Calculated properties

compound  space group  method  result  experiment
KMnS2  C2/c  r2SCAN  ρ 2.44 g/cm^3; E_compound − E_competing phases 41 meV/atom; cohesion energy 3.63 eV per atom  -
monoclinic PbRu(CN)4  P21  r2SCAN+rVV10  ρ 3.44 g/cm^3; E_compound − E_competing phases 251 meV/atom; cohesion energy 5.75 eV per atom  -
rhombohedral cesium iodate  R3m  PBE  ρ 4.61 g/cm^3; E_compound − E_competing phases -138 meV/atom; cohesion energy 3.21 eV per atom  CsIO3 (cubic, Pm-3m): density 4.85 g/cm³
LiLaAg2P2  P-3m1  r2SCAN  ρ 6.21 g/cm^3; E_compound − E_competing phases 1 meV/atom; cohesion energy 3.81 eV per atom  -
hexagonal Ca2LaCu6  P6/mmm  r2SCAN  ρ 5.56 g/cm^3; E_compound − E_competing phases 36 meV/atom; cohesion energy 3.60 eV per atom; DOS at the Fermi level 0.53 per eV per atom  -
spinel zinc cobaltite  -  r2SCAN  ρ 6.27 g/cm^3; E_compound − E_competing phases -73 meV/atom; cohesion energy 4.68 eV per atom  -
tetragonal potassium hexaiodotellurate  I4/m  r2SCAN  ρ 4.11 g/cm^3; E_compound − E_competing phases 15 meV/atom; cohesion energy 2.13 eV per atom  -
tetragonal LaRhGe  P4/nmm  PBE  ρ 7.85 g/cm^3; E_compound − E_competing phases 37 meV/atom; cohesion energy 5.43 eV per atom; DOS at the Fermi level 0.71 per eV per atom  -
KAuCl4  I4/mcm  PBE  ρ 3.33 g/cm^3; E_compound − E_competing phases 22 meV/atom; cohesion energy 2.56 eV per atom  KAuCl4 (monoclinic, P21/c): density 3.75 g/cm³
BiCdO2F  P-1  r2SCAN  ρ 7.34 g/cm^3; cohesion energy 3.64 eV per atom  -
trigonal Ag2AuIn5Bi  P3m1  r2SCAN  ρ 8.85 g/cm^3; E_compound − E_competing phases 46 meV/atom; cohesion energy 2.71 eV per atom; DOS at the Fermi level 0.36 per eV per atom  -
WMo4Te4Se6  Cm  PBEsol  ρ 7.72 g/cm^3  -
rhombohedral Co6H  R-3  r2SCAN  ρ 8.93 g/cm^3; cohesion energy 4.34 eV per atom; DOS at the Fermi level 0.66 per eV per atom  -
rhombohedral SrNiF6  R-3m  PBE  ρ 4.19 g/cm^3; E_compound − E_competing phases -135 meV/atom; cohesion energy 4.09 eV per atom  -
orthorhombic LaRuC2  Cmcm  r2SCAN  ρ 7.64 g/cm^3; cohesion energy 6.63 eV per atom; DOS at the Fermi level 0.51 per eV per atom  -
monoclinic Ag2Ta4O11  C2  r2SCAN  ρ 8.95 g/cm^3; E_compound − E_competing phases 25 meV/atom; cohesion energy 6.62 eV per atom  -